fcc In | r2SCAN | elastic constant C11: 41.8 GPa | elastic constant C12: 42.7 GPa | elastic constant C44: 4.1 GPa
Y4PtAl3 intermetallic (Pmm2, No. 25) | r2SCAN | elastic constant C44: 51.1 GPa | elastic constant C55: 28.5 GPa | elastic constant C66: 69.0 GPa
ZnNaHP2O7 (P-1, No. 2) | r2SCAN | elastic constant C24: 2.2 GPa | elastic constant C25: 5.2 GPa | elastic constant C26: -4.6 GPa | elastic constant C34: -6.8 GPa | elastic constant C35: 6.6 GPa | elastic constant C36: 0.5 GPa
Tm5Ir2 intermetallic (C2/c, No. 15) | r2SCAN | elastic constant C11: 107 GPa | elastic constant C12: 60.4 GPa | elastic constant C13: 61.8 GPa | elastic constant C22: 110 GPa | elastic constant C23: 69.0 GPa | elastic constant C33: 117 GPa
Cu2Cs2Sb2Se5 (P-1, No. 2) | r2SCAN+rVV10 | elastic constant C45: 1.7 GPa | elastic constant C46: -1.2 GPa | elastic constant C56: -0.9 GPa
Ca9O2F14 (P-3, No. 147) | r2SCAN | elastic constant C11: 130 GPa | elastic constant C12: 55.0 GPa | elastic constant C13: 60.6 GPa | elastic constant C33: 117 GPa | elastic constant C44: 38.2 GPa | elastic constant C14: -1.3 GPa
TmNi3Ga2 intermetallic (P6/mmm, No. 191) | r2SCAN | elastic constant C11: 229 GPa | elastic constant C12: 88.9 GPa | elastic constant C13: 97.1 GPa | elastic constant C33: 279 GPa | elastic constant C44: 66.4 GPa
GdCuPb intermetallic (P63/mmc, No. 194) | r2SCAN | elastic constant C11: 156 GPa | elastic constant C12: 58.1 GPa | elastic constant C13: 48.3 GPa | elastic constant C33: 77.2 GPa | elastic constant C44: 50.8 GPa
Lu(OH)2Cl (Pnma) | r2SCAN+rVV10 | elastic constant C44: 56.7 GPa | elastic constant C55: 24.9 GPa | elastic constant C66: 33.0 GPa
Mn3P2O8 (P21/c, No. 14) | r2SCAN+U | elastic constant C11: 143 GPa | elastic constant C12: 57.9 GPa | elastic constant C13: 73.4 GPa | elastic constant C22: 168 GPa | elastic constant C23: 65.3 GPa | elastic constant C33: 133 GPa
ordered ZnBr0.5Cl1.5 (Pmm2, No. 25) | r2SCAN+rVV10 | elastic constant C44: 11.0 GPa | elastic constant C55: 10.4 GPa | elastic constant C66: 4.3 GPa
Y3RuAu2 intermetallic (P4/mmm, No. 123) | r2SCAN | elastic constant C11: 161 GPa | elastic constant C12: 71.2 GPa | elastic constant C13: 74.3 GPa | elastic constant C33: 153 GPa | elastic constant C44: 36.6 GPa | elastic constant C66: 35.8 GPa
BaAs2F12 (P1, No. 1) | r2SCAN+rVV10 | elastic constant C11: 36.2 GPa | elastic constant C12: 15.5 GPa | elastic constant C13: 10.7 GPa | elastic constant C22: 41.0 GPa | elastic constant C23: 8.6 GPa | elastic constant C33: 32.2 GPa
Zr2Rh3Al (P63/mmc) | r2SCAN | elastic constant C11: 335 GPa | elastic constant C12: 98.8 GPa | elastic constant C13: 124 GPa | elastic constant C33: 305 GPa | elastic constant C44: 25.7 GPa
ZrCrB4 (zirconium chromium boride) (Cmmm, No. 65) | r2SCAN | elastic constant C44: 222 GPa | elastic constant C55: 220 GPa | elastic constant C66: 230 GPa
Ti4Cu2In5 intermetallic (P2/m, No. 10) | r2SCAN | elastic constant C46: 2.5 GPa